First-principles data

At the DFT-r2SCAN level, the (001) surface of NdBi15SbOSe10 (space group Pm, #6) (remark: on the Se side of (001), with the saddle 0.70 eV below the gas) shows a dissociative adsorption barrier of gas-phase H2O (r2SCAN) of 0.00 eV.
At the DFT-r2SCAN level, the (10-12) surface of Ni2ZrGe (space group P63/mmc) (remark: on (10−12), with the saddle 0.76 eV below the gas) shows a dissociative adsorption barrier of gas-phase H2O (r2SCAN) of 0.00 eV.